First-principles data

crystal, symmetry, functional, remark, result
α-V2O5, Pmmn, RPBE, it relaxed far from the starting structure, cell volume 248.6 Å³; number of formula units Z 2
Ti₅MnIr₄, P4/mmm, r2SCAN, -, conventional cell volume (Z = 1) 144.7 Å³
BiSbSe₃, R3m, r2SCAN, -, "unit-cell volume (hexagonal axes, 15 atoms) 407.2 Å³"
CsAg, Pm-3m, PBEsol, -, conventional cell volume 80.23 Å³; number of formula units Z 1
Na₄Nb₃SbO₁₂, R-3, r2SCAN, -, cell volume (hexagonal axes) 705.0 Å³; number of formula units Z 3; volume per atom 11.75 Å³
Li₄CuFeO₄, P2/m, MACE-MPA-0 (machine-learned potential), -, volume of the unit cell 100.3 Å³; number of formula units Z 1; volume per atom 10.03 Å³
Zr4RuPd, P4/mmm, r2SCAN, -, unit cell volume (Z = 1) 117.2 Å³; volume per atom 19.53 Å³
Cu2MgGeTe4, I-42m, r2SCAN, -, unit cell volume 455.0 Å³; number of atoms in the cell 16
CoNi3Si8, Pm-3m, r2SCAN, -, volume of the unit cell 153.1 Å³; number of formula units Z 1
LiMgPtSn, F-43m, WC, -, volume of the unit cell 266.1 Å³; number of formula units Z 4; volume per atom 16.63 Å³
NbW, P4/nmm, PET-OMAD-S (machine-learned potential), -, volume of the conventional unit cell 66.24 Å³; number of formula units Z 2; volume per atom 16.56 Å³
La₂PtGa₁₀, I4/mmm, MACE-MPA-0 (machine-learned potential), -, volume of the conventional unit cell (26 atoms) 524.9 Å³
magnesium germanium nitride (MgGeN₂), P3m1, PBEsol, -, volume of the unit cell (Z = 1) 47.89 Å³
anti-CdI2-type Ti2O, P-3m1, PBE, -, unit cell volume 36.93 Å³; number of formula units Z 1; volume per atom 12.31 Å³
Si₄Ge₂CSn, Pm, r2SCAN, -, unit cell volume (8 atoms) 155.8 Å³
RbKSn₂O₃, R-3m, r²SCAN+rVV10, -, volume of the conventional unit cell (hexagonal axes) 455.9 Å³; number of formula units Z 3
Sc₂FeCo₃, R-3m, MACE-MPA-0 (machine-learned potential), -, "volume of the conventional unit cell (hexagonal axes, Z = 3) 250.1 Å³"
YCBr, C2/m, r²SCAN+D4, -, unit cell volume 261.5 Å³; number of formula units Z 4
CaCoRuGe2, I-4m2, r²SCAN+rVV10, -, cell volume 168.9 Å³; number of atoms in the cell 10; volume per atom 16.89 Å³
SrLaCd₂Si₂, Pmma, r2SCAN, -, volume of the unit cell 309.0 Å³; number of formula units Z 2; volume per atom 25.75 Å³
Mg₅Hg₃, Cmmm, r2SCAN, -, volume of the conventional unit cell (16 atoms) 330.8 Å³; volume per atom 20.68 Å³
CsAgBr₂, P4/mmm, PET-OMAD-S (machine-learned potential), -, volume of the conventional unit cell (4 atoms) 141.0 Å³
InAl(OH)₂F₄, Imma, HSE06, -, unit cell volume 581.2 Å³; number of formula units Z 4
Ba₂SrPt, P3m1, r2SCAN, -, cell volume (4 atoms) 192.4 Å³
W₈Mo, I4/mmm, EAM (force field), -, volume of the unit cell (18 atoms) 285.5 Å³; volume per atom 15.86 Å³
Sr3Ru2O7, I4/mmm, r2SCAN, -, conventional cell volume (Z = 2) 316.5 Å³
SrMg4P, Cmcm, r2SCAN, -, volume of the conventional unit cell (Z = 4) 559.2 Å³; volume per atom 23.30 Å³
Ba₃SrCa₂Pd₃Ag₃, C2, r²SCAN+D3(BJ), -, unit-cell volume 695.8 Å³; number of formula units Z 2
C₆H₁₂S₂, P-1, rVV10, -, unit cell volume (40 atoms) 392.7 Å³; volume per atom 9.817 Å³
cubic tricesium antimonide, Fm-3m, PBE, -, unit cell volume (Z = 4) 817.6 Å³
BaPbTi₂O₆, Fm-3m, PBEsol, -, volume of the unit cell 493.0 Å³; number of formula units Z 4; volume per atom 12.32 Å³
YRu₄P₂, P4₂/mnm, r2SCAN, -, cell volume (14 atoms) 208.3 Å³; volume per atom 14.88 Å³